HSE06 predicts that InGa3Sb2As2 (P3m1, trigonal) has a D(E) averaged from about 0.2 eV below to about 0.2 eV above EF of 0.017 states/eV per atom.